First-principles data

According to r2SCAN+D3(BJ), Ag1 Br1 Cl1 [Cm] has an average layer spacing d_avg of 5.743 Å.